Calculated properties

Task: estimate the r²SCAN+U result for gadolinium ferrite perovskite (600 K).
Answer: lattice thermal conductivity 2.9 W/mK, κ<sub>lat</sub> without phonon-isotope scattering 3.0 W/mK, lattice thermal conductivity of a polycrystal with 100 nm grains 2.4 W/mK, lattice thermal diffusivity (D<sub>lat</sub>) 0.87 mm²/s, C<sub>V</sub>/V 3.38 MJ/(m³ K) and heat-capacity-weighted anharmonic linewidth-to-frequency ratio in percent 5.5

Task: estimate the r²SCAN+U result for Cs3Np2OCl10 in C2/m.
Answer: magnetisation μ<sub>0M</sub> 0.10 T

Q: What does HSE06 give for Al<sub>2</sub>In<sub>2</sub>NP<sub>3</sub> in No. 5?
A: The atomic volume is 19.8 A^3/atom.

Q: What does r2SCAN give for Cr<sub>3</sub>Mg<sub>2</sub>YS<sub>8</sub> in No. 166 (600 K)?
A: The cubic-to-harmonic force ratio in percent at classical thermal displacements is 24, the percentage of the inverse lifetime of heat-carrying phonons due to four-phonon collisions is 11 and the percentage of κ<sub>lat</sub> carried by phonon coherences is 7.

Q: What does r²SCAN+rVV10 give for C13H9N2O3ReS in P-1, no. 2?
A: The avg. Bader charge (N) is -1.33 e, the avg. Bader charge (H) is 0.08 e, the avg. Bader charge (Re) is 1.51 e, the avg. Bader charge (C) is 0.35 e, the avg. Bader charge (O) is -1.22 e and the avg. Bader charge (S) is -0.48 e.

In experiments on UO3 (orthorhombic), the formation enthalpy is -1223.8 kJ/mol (298 K).
Task: estimate the HSE06 result for α-uranyl oxide in No. 164.
Answer: ΔE<sub>f</sub> -3.09 eV atom⁻¹

Q: What does HSE06 give for V<sub>6</sub>HfTe<sub>8</sub> in No. 164?
A: The calculated electronic band gap is 0.86 eV.

Task: estimate the r²SCAN+U shifted to the HSE06 gap result for NiMoO<sub>4</sub>·H<sub>2</sub>O in No. 15.
Answer: threshold energy for direct absorption of 1 per micrometer 4.43 eV, calculated offset of the absorption onset above the band gap 0.08 eV, threshold energy for direct absorption of 10 per micrometer 4.92 eV, α<sub>dir</sub>(589 nm) 0.00 per μm and ideal solar cell efficiency for a 0.5 μm thick absorber with direct absorption only 0.0 %

Task: estimate the r2SCAN result for PdPt<sub>3</sub>Fe<sub>4</sub> in No. 12.
Answer: magnetic moment per atom 1.79 μB/atom

Q: What does r2SCAN give for ZrSc<sub>2</sub>YN<sub>4</sub> in No. 160?
A: The ε<sub>1</sub> at 633 nm is 1.7 and the imaginary part of the dielectric constant at a wavelength of 633 nm is 0.54.

Task: estimate the r2SCAN result for PdRbFr<sub>2</sub>F<sub>6</sub> in No. 139.
Answer: convex hull distance ΔE<sub>hull</sub> 0.0 meV atom⁻¹, density 6.00 g/cm³ and formation energy with SOC -2.448 eV atom⁻¹

Task: estimate the r²SCAN with HSE06 band edges result for a vacancy on the O sublattice in Ga<sub>3</sub>InO<sub>6</sub> in No. 8 (lattice site 2a (0.31 0 0.41), growth environment most favourable for its incorporation) (remark: further charges may be stable; The perfect crystal gains by a distortion that a defect or a carrier set off in another calculation, so it is probably unstable at 0 K, and these numbers are for the undistorted form).
Answer: ΔH<sub>f</sub> (E<sub>F</sub> = E<sub>VBM</sub> + E<sub>g</sub>/2) -1.24 eV